{"formula": "CsCu₂Se₂", "sg": "C2/m", "xc": "r2SCAN+rVV10", "unit cell volume (Z = 8) [Å³]": 944.8, "volume per atom [Å³]": 23.62}